First-principles data

Bi5GaLa8 (I-4, no. 82)
functional: r²SCAN+rVV10
principal component of the electric field gradient at the gallium site: 1.69 ×10²¹ V/m²
Ga-site field-gradient asymmetry parameter: 0.00
absolute value of the nuclear quadrupole coupling constant of gallium: 6.98 MHz
highest-frequency Ga NQR line: 3.49 MHz

WSrF5 (C2/c, no. 15)
functional: r²SCAN+U
mean local plus induced spin moment per W atom: 3 μ_B

Nd3K3P4S16 (C2/c, no. 15)
functional: r²SCAN+rVV10 shifted to the HSE06 gap
refractive index at 589 nm at 25° to the c axis: 2.17
refractive index along the b axis at 589 nm: 2.18
589 nm refractive index along an indicatrix axis inclined at 25° to a: 2.25

ZnCoRhTa (I-4m2, no. 119), (100) surface, film thickness 6.0 Å
functional: HSE12+SOC
electronic DOS in a window of about ±0.2 eV centered on the Fermi energy: 0.354 states/eV per atom